PbFeP2O7 (P21/c) by r2SCAN+U => electron effective mass for density of states calculations 14 m0, CB effective density of states at room temperature 1.4e+21 per cm³, energy offset of the next same-spin conduction band 0.00 eV, valence-band density-of-states effective mass 27 m0, effective density of states in the valence band at room temperature 3.5e+21 per cm³, spacing between the uppermost valence band and the next one of like spin 0.00 eV
NiFrP3O9 (R32, rhombohedral) by r2SCAN+U => electron effective mass for density of states calculations 16 m0, CB effective density of states at room temperature 1.6e+21 per cm³, energy offset of the next same-spin conduction band 0.00 eV, hole mass 15 m0, valence-band density-of-states effective mass 16 m0, effective density of states in the valence band at room temperature 1.6e+21 per cm³